Calculated properties

Calculations on In$_{4}$BiAs$_{2}$Sb in C2, #5 with PBE0 (remark: doubtful: it includes the strain energy of another functional's geometry) yield an E − E(P$\bar{4}$m2 ordering) of 1.224 meV per atom.